DFT results

When Hg2SSe (space group P3m1) is calculated with DFT (LDA), the volume of the unit cell is 106.3 Å³ and the number of formula units Z is 1.
When rhombohedral CsBiIn2Br6 (space group R3) is calculated with HISS, the volume of the unit cell (hexagonal axes) is 1281 Å³, the number of atoms in the cell is 30 and the volume per atom is 42.71 Å³.
When BaMgRuGa2 (space group P4/mmm) is calculated with DFT (r2SCAN), the volume of the unit cell (Z = 1) is 119.0 Å³.
When rhombohedral ReO3 (space group R-3m) is calculated with DFT (PBEsol), the volume of the unit cell (hexagonal axes, Z = 3) is 156.6 Å³.
When CsRbLi2S2 (space group P4mm) is calculated with r²SCAN+D4, the volume of the unit cell (6 atoms) is 147.7 Å³.
When wolframite-type ScNbO4 (space group P2/c) is calculated with MACE-MPA-0 (machine-learned potential), the volume of the unit cell (Z = 2) is 144.8 Å³.
We ran r²SCAN+U on DyNiPtO4 (space group C2/c) and found that its volume of the unit cell (Z = 4) is 318.4 Å³.
When tetragonal Mg2Rh5InB2 (space group P4/mbm) is calculated with DFT (r2SCAN), the volume of the unit cell is 269.6 Å³ and the number of formula units Z is 2.